First-principles data

When Sr3MgGeN4 (Pnna) is calculated with HSE06 hybrid DFT, the total spin moment per formula unit is 0.00 μB.
We ran B3LYP on tungsten telluride (Pmn2_1) (remark: it relaxed far from the starting structure) and found that its total spin moment per formula unit is 0.00 μB.
We ran r2SCAN+rVV10 on ZrSe2S (P2_1/m) and found that its total spin moment per formula unit is 0.00 μB.
When potassium ditellurite (P2_1/c) is calculated with r2SCAN meta-GGA, the total spin moment per formula unit is 0.00 μB.
We ran r2SCAN meta-GGA on BaSnN2 (R-3m) and found that its total spin moment per formula unit is 0.00 μB.
We ran PBE+U on VNaOF3 (C2/m) (remark: another spin order may be lower) and found that its total spin moment per formula unit is 1.00 μB.
When PdGe (P4/nmm) is calculated with r2SCAN meta-GGA, the total spin moment per formula unit is 0.00 μB.
We ran r2SCAN meta-GGA on BaMg2Fe2Cu2P4 (I4mm) and found that its total spin moment per formula unit is 0.00 μB.